When triclinic C12H4F4I2N2 in P-1 is calculated with r2SCAN+rVV10, the E_above_hull is 383 meV atom⁻¹, the cohesive energy of the solid is 5.10 eV atom⁻¹, the crystal density is 2.57 g/cm³ and the formation energy with SOC is -0.190 eV atom⁻¹. We ran r2SCAN on rhombohedral K2Ir(IO3)6 in R-3 and found that its E_above_hull is 0.0 meV atom⁻¹, its cohesive energy of the solid is 3.11 eV atom⁻¹, its crystal density is 5.27 g/cm³ and its formation energy with SOC is -0.599 eV atom⁻¹. Measurements on Zr(IO3)4 (P4/n) find a density of 4.99 g/cm³ (single crystal, X-ray density, X-ray diffraction). When Zr(IO3)4 in P4/n is calculated with r2SCAN+rVV10, the E_above_hull is 0.0 meV atom⁻¹, the cohesive energy of the solid is 3.66 eV atom⁻¹, the crystal density is 5.09 g/cm³ and the formation energy with SOC is -0.936 eV atom⁻¹. We ran r2SCAN on ZnInAlF6 in Imma and found that its E_above_hull is 15 meV atom⁻¹, its cohesive energy of the solid is 4.40 eV atom⁻¹ and its crystal density is 4.21 g/cm³. When monoclinic RbIn5Br6 in C2/m is calculated with r2SCAN+rVV10, the E_above_hull is 72 meV atom⁻¹, the cohesive energy of the solid is 2.79 eV atom⁻¹ and the crystal density is 4.38 g/cm³. When Fr2GaCl5 in I4mm is calculated with r2SCAN+rVV10, the E_above_hull is 36 meV atom⁻¹, the crystal density is 4.15 g/cm³ and the formation energy with SOC is -1.899 eV atom⁻¹. We ran r2SCAN+rVV10 on monoclinic RbAgS3 in C2/c and found that its E_above_hull is 57 meV atom⁻¹, its cohesive energy of the solid is 3.15 eV atom⁻¹ and its crystal density is 3.71 g/cm³. When hexagonal Na6MoN4 in P63mc is calculated with r2SCAN, the E_above_hull is 0.0 meV atom⁻¹, the cohesive energy of the solid is 3.25 eV atom⁻¹ and the crystal density is 3.01 g/cm³.